Computed values

crystal & space group & theory & result \\
\hline
Au2AlGaO4 & R-3m & DFT (PBEsol) & unit cell volume (hexagonal axes) 276.2 Å³; number of atoms in the cell 24 \\
Ti3Bi & P63/mmc & DFT (PBEsol) & unit cell volume 144.1 Å³; number of atoms in the cell 8 \\
Bi$_{2}$O$_{3}$ & Cmc2$_{1}$ & hybrid DFT (HSE06) & unit cell volume (20 atoms) 400.8 Å³; volume per atom 20.04 Å³ \\
NbSi$_{3}$C$_{2}$Ge$_{2}$ & P3m1 & MACE-MPA-0 (machine-learned potential) & unit cell volume (8 atoms) 115.8 Å³ \\
SrGeSe$_{2}$ & P2$_{1}$/c & r²SCAN+rVV10 & unit cell volume 439.2 Å³; number of atoms in the cell 16 \\
Nb$_{2}$MgB$_{6}$ & P6/mmm & DFT (r2SCAN) & unit cell volume (9 atoms) 82.62 Å³; volume per atom 9.180 Å³ \\
AlAgAu$_{2}$ & Immm & SevenNet-0 (machine-learned potential) & unit cell volume (Z = 2) 137.9 Å³ \\
CoAgNi6 & P2/m & SevenNet-l3i5 (machine-learned potential) & unit cell volume 94.14 Å³; number of formula units Z 1 \\
NbLuO$_{4}$ & P$\bar{4}$m2 & MACE-MPA-0 (machine-learned potential) & unit cell volume (Z = 1) 67.71 Å³; volume per atom 11.28 Å³ \\
PtRhFe$_{4}$ & P2/m & DFT (r2SCAN) & unit cell volume 78.12 Å³; number of atoms in the cell 6 \\
Ni$_{5}$Co$_{4}$ & I4/mmm & SevenNet-0 (machine-learned potential) & unit cell volume 196.0 Å³; number of formula units Z 2 \\
InScY$_{2}$N$_{4}$ & I$\bar{4}$m2 & DFT (r2SCAN) & unit cell volume 215.0 Å³; number of formula units Z 2 \\
Al$_{3}$TlTe$_{5}$ & P2$_{1}$ & DFT (r2SCAN) & unit cell volume 623.5 Å³; number of atoms in the cell 18 \\
IrSc$_{5}$LuO$_{12}$ & P1 & DFT (r2SCAN) & unit cell volume (19 atoms) 219.6 Å³ \\
Ca4Fe3CrO10 & P21/c & r²SCAN+U & unit cell volume 443.2 Å³; number of atoms in the cell 36 \\
AlIn$_{2}$ScN$_{4}$ & P2/m & MACE-MPA-0 (machine-learned potential) & unit cell volume 92.22 Å³; number of formula units Z 1 \\
Rh$_{2}$Mg$_{2}$Ge & C2/m & PET-OMat-S (machine-learned potential) & unit cell volume 172.6 Å³; number of atoms in the cell 10 \\
BaCrP2O7 & P-1 & r²SCAN+U & unit cell volume (Z = 2) 290.6 Å³; volume per atom 13.21 Å³ \\
Be2Mg5ZnS8 & C2 & SOGGA11 & unit cell volume 651.0 Å³; number of formula units Z 2 \\
Ga$_{6}$N$_{2}$SbAs$_{3}$ & P1 & DFT (PBEsol) & unit cell volume 228.2 Å³; number of atoms in the cell 12 \\
SiGe & P6$_{3}$/mmc & PET-MAD-S 1.6 (machine-learned potential) & unit cell volume 70.96 Å³; number of formula units Z 2 \\
AgGd$_{2}$O$_{4}$ & Cmce & DFT (r2SCAN) & unit cell volume 394.8 Å³; number of formula units Z 4; volume per atom 14.10 Å³ \\
NiLi$_{2}$P$_{4}$O$_{12}$ & P$\bar{1}$ & hybrid DFT (HSE06) & unit cell volume (19 atoms) 251.8 Å³; volume per atom 13.25 Å³ \\
GaMn$_{2}$CrN & P4$_{2}$/mmc & DFT (LDA) & unit cell volume (Z = 2) 102.0 Å³ \\
Bi$_{4}$Te$_{3}$Se$_{3}$ & R3m & vdW-DF-cx & unit cell volume (hexagonal axes) 932.4 Å³; number of formula units Z 3; volume per atom 31.08 Å³ \\
AlB2N3 & P3m1 & PET-OMat-S (machine-learned potential) & unit cell volume (6 atoms) 44.96 Å³ \\
Cu2HgPbS4 & I-42m & PET-OMAD-S (machine-learned potential) & unit cell volume (Z = 2) 345.5 Å³ \\
AlY$_{2}$N$_{3}$ & Immm & DFT (LDA) & unit cell volume (12 atoms) 146.7 Å³ \\
MgHg2Cd2Se5 & I-4m2 & r²SCAN+rVV10 & unit cell volume 562.8 Å³; number of atoms in the cell 20; volume per atom 28.14 Å³ \\
zero-dimensional perovskite PbCs$_{4}$Br$_{6}$ & - & DFT (LDA) & unit cell volume (hexagonal axes) 2542 Å³; number of atoms in the cell 66 \\
MoW5Ir4Ni2 & Cm & MACE-MPA-0 (machine-learned potential) & unit cell volume (24 atoms) 348.0 Å³ \\
Cd$_{2}$PI & R3m & DFT (PBEsol) & unit cell volume (hexagonal axes, 12 atoms) 371.4 Å³ \\